When Rb2MgZnP2 (Ibam) is calculated with r2SCAN+rVV10, the energy above hull (E_hull) is 25 meV atom⁻¹, the cohesive energy Ec is 2.69 eV per atom and the ρ is 3.58 g cm⁻³.
When Cs2BaCaBr6 (Pmmn) is calculated with r2SCAN+rVV10, the energy above hull (E_hull) is 66 meV atom⁻¹, the cohesive energy Ec is 3.73 eV per atom and the ρ is 3.65 g cm⁻³.
When Cu2CdSiSe2S2 (C2) is calculated with DFT-r2SCAN, the energy above hull (E_hull) is 12 meV atom⁻¹, the cohesive energy Ec is 3.61 eV per atom and the ρ is 4.92 g cm⁻³.
We ran r2SCAN+rVV10 on monoclinic silicon monoarsenide (C2/m) and found that its energy above hull (E_hull) is 0.0 meV atom⁻¹, its cohesive energy Ec is 4.05 eV per atom and its ρ is 3.74 g cm⁻³. When it is measured, the density is 3.76 g/cm³.